First-principles data

Task: estimate the r²SCAN+rVV10 result for 2H-Se2W in P6_3/mmc, no. 194.
Answer: net magnetic moment 0.00 μB/atom

Task: estimate the DFT (PBEsol) result for Cu3S4Ti in P-43m, no. 215.
Answer: net magnetic moment 0.00 μB/atom